{"formula": "Ba2PbBi2", "sg": "Cmc21", "xc": "DFT-PBEsol", "volume of the conventional unit cell [Å³]": 799.7, "number of atoms in the cell": 20, "volume per atom [Å³]": 39.99}
{"formula": "triiron aluminide", "sg": "Fm3̄m, #225", "xc": "OFR2", "unit cell volume (Z = 4) [Å³]": 184.0}
{"formula": "cobalt", "sg": "P4₁32, #213", "xc": "MEAM (force field)", "cell volume V [Å³]": 225.0, "number of atoms in the cell": 20}
{"formula": "Sc₃Ru₂Si₃", "sg": "P6₃/mcm, #193", "xc": "DFT-r2SCAN", "cell volume [Å³]": 256.5, "number of atoms in the cell": 16}